Computed values

When a film of Cmcm ZrSi2(010) on P6_3mc AlN(10-10), lattice match 2 is calculated with r2SCAN+rVV10, the closest atomic contact across the interface is 2.17 angstrom and the interface dipole potential step ΔV is 0.245 eV.

When Fm-3m TaC(100) on P-3m1 HfSe2(0001) is calculated with r2SCAN+rVV10, the closest atomic contact across the interface is 2.84 angstrom and the interface dipole potential step ΔV is -1.33 eV.

We ran r2SCAN+rVV10 on a film of P2_1/c GeS2(001) on Fd-3m C(111) and found that its closest atomic contact across the interface is 1.81 angstrom.

We ran r2SCAN+rVV10 on a film of C2/m NbSb2(20-1) on Ia-3 Gd2O3(110) and found that its closest atomic contact across the interface is 2.08 angstrom and its interface dipole potential step ΔV is 2.00 eV.

When a film of P-3m1 TiSe2(0001) on F-43m ZnTe(110) is calculated with r2SCAN+rVV10, the closest atomic contact across the interface is 3.46 angstrom and the interface dipole potential step ΔV is 0.259 eV.

When a film of P-3m1 Ta2C(01-11) on P31c Si3N4(10-10) is calculated with r2SCAN+rVV10, the closest atomic contact across the interface is 2.16 angstrom and the interface dipole potential step ΔV is -1.17 eV.

When a film of P6_3/mmc AuSn(0001) on R-3m KPrO2(10-14), lattice match 3 is calculated with r2SCAN+rVV10, the closest atomic contact across the interface is 2.20 angstrom.

When C2/m Nb2Se(100) on I-42m Cu2CdSnTe4(101) is calculated with r2SCAN+rVV10, the closest atomic contact across the interface is 2.70 angstrom and the interface dipole potential step ΔV is -0.755 eV.